Formula & Space group & Theory & Volume of the unit cell (12 atoms) [Å³] \\
\hline
α-PbO2-type SnO2 & Pbcn & DFT-PBEsol & 142.5 \\